When CaLa3N [Pm-3m, cubic] is calculated with r2SCAN+rVV10, the number of electrons outside the atoms per formula unit is 0.02.
We ran HSE06 on HgPuSnCl6 [P312, trigonal] and found that its calculated Eg (direct) is 1.06 eV.